{"compound": "Co₂Ni₂GeTi", "space_group": "#99", "method": "r2SCAN", "remark": "doubtful: it relaxed to a cell whose proportions differ from the given one's by over 8%", "density of states within about 0.2 eV of the Fermi level [states/eV per atom]": 1.035, "elastic constant C11 [GPa]": 175.2, "elastic constant C12 [GPa]": 241.9, "elastic constant C13 [GPa]": 171.8, "elastic constant C33 [GPa]": 213.9, "elastic constant C44 [GPa]": 71.30}
{"compound": "RePd5Pb", "space_group": "P4/mmm", "method": "vdW-DF-C09", "density of states within about 0.2 eV of the Fermi level [states/eV per atom]": 0.974}
{"compound": "intermetallic TiNi₃", "space_group": "#59", "method": "HSE06", "density of states within about 0.2 eV of the Fermi level [states/eV per atom]": 0.299, "shear modulus (Hill average) [GPa]": 81.70, "Young's modulus (Hill average) [GPa]": 216.7, "Poisson's ratio (Hill average)": 0.326, "longitudinal speed of sound in a polycrystal [km/s]": 6.234, "transverse speed of sound in a polycrystal [km/s]": 3.167}
{"compound": "eta-AuSn₄", "space_group": "#68", "method": "r2SCAN", "density of states within about 0.2 eV of the Fermi level [states/eV per atom]": 0.404}